Task: estimate the r²SCAN result for Ca2PtCu3Ge4 (space group P-4m2).
Answer: CIE L* 83, CIELAB red-green coordinate a* -2, yellowness (b*) 26 and C* 26

Q: What does r²SCAN give for Ti3NbGa2 (space group P4/mmm)?
A: The CIE L* is 80, the CIELAB red-green coordinate a* is -1, the yellowness (b*) is 6 and the C* is 6.